r2SCAN meta-GGA run on YPd3S4 (Pm-3n) finished: second-order elastic constant C11 = 169 GPa, second-order elastic constant C12 = 89.2 GPa, second-order elastic constant C44 = 22.2 GPa